{"compound": "Li6CuB4O10", "space_group": "P-1", "method": "DFT-r2SCAN", "hole effective mass at 15° from the c axis [m0]": 5.2, "effective mass of holes in a direction inclined at 22° to [1−10] [m0]": 13}